DFT results

Within DFT (r2SCAN), Sm3GaO6 [Cmc21] is found to have a CV at 50 K of 35 J/(mol K), a CV at 100 K of 90 J/(mol K), a CV at 200 K of 164 J/(mol K), a CV at 298 K of 200 J/(mol K), a CV at 600 K of 235 J/(mol K) and a CV at 1000 K of 244 J/(mol K).